NiAs(10-10) on top of InGaAs₂(100) [zincblende (110)] was studied in r²SCAN+rVV10, where its minimum interfacial distance equals 2.46 angstrom and its interface dipole Δ equals 0.63 eV.
PtGe(011) on top of Ta₃N₅(001) was studied in r²SCAN+rVV10, where its minimum interfacial distance equals 1.90 angstrom and its interface dipole Δ equals 1.42 eV.
P-43m Cu3NbS4(110) on Pnma LaFeO3(100) was studied in r²SCAN+rVV10, where its minimum interfacial distance equals 1.94 angstrom.
Im-3m W(100) on P21/m Zn3Mo2O9(10-2) was studied in r²SCAN+rVV10, where its minimum interfacial distance equals 1.91 angstrom and its interface dipole Δ equals -0.20 eV.
P6322 Ni3N(0001) on I4/mmm La2O2Te(103) was studied in r²SCAN+rVV10, where its minimum interfacial distance equals 1.91 angstrom and its interface dipole Δ equals 2.25 eV.
hexagonal La(0001) on top of Ca₄Bi₂O(001) was studied in r²SCAN+rVV10, where its minimum interfacial distance equals 3.60 angstrom and its interface dipole Δ equals 0.83 eV.
Within r²SCAN+rVV10, P-6m2 WN(0001) on R-3m Sb2Te3(0001), fit 2 is found to have a minimum interfacial distance of 2.69 angstrom and an interface dipole Δ of 1.03 eV.
δ-NbN(100) on top of Cu₂ZnSiTe₄(001) was studied in r²SCAN+rVV10, where its minimum interfacial distance equals 1.96 angstrom and its interface dipole Δ equals -0.60 eV.
Within r²SCAN+rVV10, P63/mmc PtSb(10-10) on R-3m KHoS2(10-14) is found to have a minimum interfacial distance of 2.52 angstrom and an interface dipole Δ of 1.13 eV.
Within r²SCAN+rVV10, Fm-3m Au(111) on P-3m1 BaMg2P2(0001) is found to have a minimum interfacial distance of 2.52 angstrom and an interface dipole Δ of 1.79 eV.
Within r²SCAN+rVV10, LaRh(111) on top of YVO₄(110) is found to have a minimum interfacial distance of 2.18 angstrom and an interface dipole Δ of -1.58 eV.
Within r²SCAN+rVV10, BP(100) on top of AgScO₂(01-12) is found to have a minimum interfacial distance of 1.38 angstrom and an interface dipole Δ of 1.62 eV.
Within r²SCAN+rVV10, P-6m2 MoP(10-10) on Ia-3 La2O3(110) is found to have a minimum interfacial distance of 1.61 angstrom and an interface dipole Δ of 3.07 eV.
Within r²SCAN+rVV10, IrO₂(100) on top of Sc₂O₂S(0001) is found to have a minimum interfacial distance of 1.96 angstrom and an interface dipole Δ of 1.23 eV.
Within r²SCAN+rVV10, Hf₃Si₂(110) on top of Ca₂Si(001) is found to have a minimum interfacial distance of 2.39 angstrom and an interface dipole Δ of 1.89 eV.
Within r²SCAN+rVV10, MgB₂(0001) on top of Bi₂In₄S₉(001) is found to have a minimum interfacial distance of 2.31 angstrom and an interface dipole Δ of 1.84 eV.
Within r²SCAN+rVV10, SiO₂(001) [I-42d] on top of Hf₂N₂S(01-11) is found to have a minimum interfacial distance of 1.69 angstrom.
Within r²SCAN+rVV10, ZrN(100) on top of Rb₂SnCl₆(100) is found to have a minimum interfacial distance of 2.56 angstrom and an interface dipole Δ of -1.55 eV.
RuO₂(100) on top of SrCN₂(01-12) was studied in r²SCAN+rVV10, where its minimum interfacial distance equals 2.07 angstrom and its interface dipole Δ equals 2.09 eV.
Na(110) on top of cubic CdSe(110) was studied in r²SCAN+rVV10, where its minimum interfacial distance equals 2.83 angstrom and its interface dipole Δ equals -1.97 eV.
I41md NbAs(001) on Fd-3m C(100) was studied in r²SCAN+rVV10, where its minimum interfacial distance equals 2.36 angstrom.
ScSb(100) on top of Er₂O₂Se(01-11) was studied in r²SCAN+rVV10, where its minimum interfacial distance equals 1.94 angstrom and its interface dipole Δ equals 0.49 eV.
P-6m2 WC(10-10) on I-4 Cu2ZnGeTe4(001) was studied in r²SCAN+rVV10, where its minimum interfacial distance equals 2.03 angstrom and its interface dipole Δ equals 0.29 eV.
ZrTe₂(0001) on top of V₂O₅(001) was studied in r²SCAN+rVV10, where its minimum interfacial distance equals 3.07 angstrom and its interface dipole Δ equals -2.22 eV.
Within r²SCAN+rVV10, P6/mmm YSi2(10-11) on I41/a AgTcO4(001) is found to have a minimum interfacial distance of 1.65 angstrom and an interface dipole Δ of -1.51 eV.
Ag(100) on top of CsHgF₃(100) was studied in r²SCAN+rVV10, where its minimum interfacial distance equals 2.39 angstrom and its interface dipole Δ equals -0.155 eV.
Within r²SCAN+rVV10, ZrMo₂(111) on top of Sb₂Te₂Se(0001) is found to have a minimum interfacial distance of 2.73 angstrom and an interface dipole Δ of 0.201 eV.
Nb₅Se₄(110) on top of AgInSe₂(110) was studied in r²SCAN+rVV10, where its minimum interfacial distance equals 2.68 angstrom and its interface dipole Δ equals -1.22 eV.
NiGe(101) on top of Bi₂Te₃(0001) was studied in r²SCAN+rVV10, where its minimum interfacial distance equals 2.47 angstrom and its interface dipole Δ equals 0.294 eV.
Au(110) on top of La₄O₄Se₃(110) was studied in r²SCAN+rVV10, where its minimum interfacial distance equals 2.37 angstrom and its interface dipole Δ equals 0.872 eV.
NiMnSb(111) on top of SrF₂(111) was studied in r²SCAN+rVV10, where its minimum interfacial distance equals 2.07 angstrom and its interface dipole Δ equals 1.21 eV.
Within r²SCAN+rVV10, CaSO₄(100) on top of BiPO₄(10-10) is found to have a minimum interfacial distance of 2.28 angstrom.